## TaVN2 (P4/mmm)
optB88-vdW results
cell volume V: 39.98 Å³
number of atoms in the cell: 4

## Mg2CdBN3 (P63/mmc)
PBEsol results
cell volume V (14 atoms): 191.1 Å³
volume per atom: 13.65 Å³